| crystal | space group | method | highest phonon energy ħω_max [meV] |
|---|---|---|---|
| B2 MgAg | Pm-3m | r2SCAN | 32 |
| AuPtPdTi | I-4m2 | r2SCAN | 30 |
| Ta2Se | P4/nmm | PBEsol + SOC | 27 |
| Al4Sr | I4/mmm | r2SCAN | 47 |
| PtMn2Ti3 | P4/mmm | r2SCAN | 47 |
| Au4Al3 | I4/mmm | r2SCAN | 44 |
| Zr2Sb | I4/mmm | PBEsol + SOC | 32 |
| Ga5Ca3 | Cmcm | r2SCAN | 28 |
| Zn2Rh3MgY3 | Amm2 | r2SCAN | 34 |
| Cu2LaSi2 | I4/mmm | r2SCAN | 47 |
| phi-AgIn2 | I4/mcm | r2SCAN | 21 |
| YRhGa | Pnma | r2SCAN | 26 |